Computed values

1. V2NbMnO6 (R3, #146): r²SCAN+rVV10 total spin moment 0.00 μB/formula unit
2. TlNiS2O8 (C2/m, #12): r²SCAN+U magnetic moment 1.00 μB/formula unit
3. hexagonal ZrBaSe3 (P63/mmc, #194): DFT-r2SCAN total magnetic moment 0.00 μB/formula unit
4. SnVS2Se2 (P-3m1, #164): DFT (LDA) (remark: another spin order may be lower) magnetic moment 0.65 μB per formula unit
5. Cu2USi2 (I4/mmm, #139): DFT-r2SCAN (remark: other calculations of this phase find no net moment) magnetic moment 2.67 μB per formula unit
6. GaTh (Pnma, #62): DFT-r2SCAN total spin moment per formula unit 0.3 μB
7. Pt3Hg2Zn (P4/mmm): DFT-r2SCAN net moment per formula unit 0.00 μB
8. Ta2S4I (P-3m1, #164): r²SCAN+rVV10 total spin moment per formula unit 1.36 μB